We ran DFT-HSE06 on monoclinic Mn2FePtPd8 (space group Cm) and found that its calculated electronic band gap is 0.00 eV.

When orthorhombic BaAg10Zn2 (space group Fmmm) is calculated with DFT-r2SCAN (remark: metallic, and in good metals electrons carry most of the heat), the K/G is 3.92, the P-wave velocity V_P is 3.38 km s⁻¹, the shear wave velocity is 1.48 km s⁻¹, the v_m is 1.67 km s⁻¹, the Θ_D is 185 K and the κ_L,min is 0.49 W m-1 K-1.

We ran DFT-PBEsol on monoclinic ScMnCl5 (space group C2/c) (remark: doubtful) and found that its hole eff. mass (directional harmonic avg.) is 1.965 m₀.

When Ba2InO3I (space group P4/nmm) is calculated with r2SCAN+rVV10, the magnitude of the I quadrupole coupling constant is 163 MHz and the frequency of the uppermost I NQR line is 48.9 MHz.

We ran r2SCAN+rVV10 on rhombohedral CsEuS2(0001) (space group R-3m) (outermost layer half a plane of Cs, subsurface S) and found that its γ_surf is 0.53 J/m2.

We ran DFT-r2SCAN on tetragonal HfTiMnFe (space group P4mm) and found that its calculated electronic band gap is 0.00 eV.

We ran PET-OMat-S (machine-learned potential) on TiVN2 (space group R-3m) (4 + 4 superlattice) and found that its ΔH_f is -1.40 eV per atom.

We ran DFT-r2SCAN on SrLa5F17 (space group P1) (remark: signs depend on the cell's orientation) and found that its 23 component of the linear electro-optic tensor r is -0.98 pm/V, its 41 component of the linear electro-optic tensor r is 0.44 pm/V, its 42 component of the linear electro-optic tensor r is -0.38 pm/V, its 51 component of the linear electro-optic tensor r is -0.30 pm/V, its 43 component of the linear electro-optic tensor r is 0.20 pm/V and its 32 component of the linear electro-optic tensor r is -0.18 pm/V.

We ran r2SCAN+rVV10 on a cubic KCl(110)/orthorhombic ZrGeTe4(010) junction and found that its work of separation W_sep is 0.16 J/m2, its closest atomic contact across the interface is 3.18 angstrom and its potential step due to the interface dipole is -0.37 eV.

When monoclinic Sc6C2NSe3 (space group C2/m) is calculated with DFT-r2SCAN, the 400–700 nm absorption cross section per volume of a sphere in water in the small-particle limit is 10 μm²/μm³ and the 700–1350 nm absorption cross section per volume of a sphere in water in the small-particle limit is 4.3 μm²/μm³.

When P63/mmc Mg(10-11) on P42/mnm FeF2(101) is calculated with r2SCAN+rVV10 (remark: this method failed a lab check: work of separation), the work of separation W_sep is 0.940 J/m2.

We ran DFT-r2SCAN on monoclinic La2Nd2O5 (space group C2/m) and found that its crystal density is 6.60 g/cm3, its energy above the convex hull of competing phases is 148 meV/atom and its DOS at E_F is 0.29 per eV per atom.

We ran DFT-r2SCAN on orthorhombic Pd3Te2(010) (space group Ibam) (21.9 Å film) and found that its work function Φ is 4.70 eV.

When C15H14N2O4 (space group C2/c) is calculated with r2SCAN+rVV10, the energy above the convex hull is 224 meV/atom, the cohesive energy (E_coh) is 5.07 eV per atom and the crystal density is 1.50 g/cm3.

We ran r2SCAN+rVV10 on orthorhombic YTeO3(NO3) (space group Cmce) and found that its electric field gradient V_zz at Y is 10.1 ×10²¹ V/m², its EFG asymmetry parameter η at the Y site is 0.37, its electric field gradient V_zz at N is 1.06 ×10²¹ V/m², its EFG asymmetry parameter η at the N site is 0.21, its magnitude of the N quadrupole coupling constant is 0.526 MHz and its frequency of the uppermost N NQR line is 0.423 MHz.

We ran DFT-r2SCAN on orthorhombic Ti6IrZn (space group Amm2) and found that its average Bader charge of Ti is 0.71 e, its average Bader charge of Ir is -2.90 e and its average Bader charge of Zn is -1.36 e.

When cubic FeAl12 (space group Im-3) is calculated with r2SCAN with spin–orbit coupling, the orbital moment of Fe for a-axis magnetisation is 0.026 μB.

We ran r2SCAN+rVV10 on a fcc Pt(100)/tetragonal KN3(112) junction (remark: this method failed a lab check: work of separation) and found that its work of separation W_sep is 0.80 J/m2.

When brucite magnesium hydroxide (space group P-3m1) is calculated with BEEF-vdW, the calculated minimum direct energy gap is 4.15 eV.

When SnSi3 (space group R3m) is calculated with M06-SX, the calculated direct band gap is 0.590 eV.

When cubic In3S4 (space group Fd-3m) is calculated with DFT-r2SCAN, the ε′(633 nm) is 3.7 and the optical dielectric constant (imaginary part, 633 nm) is 0.22.

When an orthorhombic CoB(110)/tetragonal Ba2SnO4(001) junction is calculated with r2SCAN+rVV10, the closest atomic contact across the interface is 1.36 angstrom and the potential step due to the interface dipole is 3.56 eV.

When the Ni 2p level in cubic CoNi3Si8 (space group Pm-3m) (reference: NiAl, in space group 221) is calculated with DFT-r2SCAN, the BE relative to E_F is 854.45 eV, the core-electron binding energy shift (ΔCEBE) is 1.65 eV, the core-level shift in the initial-state approximation is 1.59 eV and the final-state part of the XPS binding energy shift is 0.07 eV.

We ran DFT-r2SCAN on monoclinic In3CrZr3S8 (space group P21/m) and found that its average Bader volume per In atom is 29.4 Å3, its average Bader volume per Cr atom is 10.0 Å3, its average Bader volume per Zr atom is 12.8 Å3 and its average Bader volume per S atom is 26.8 Å3.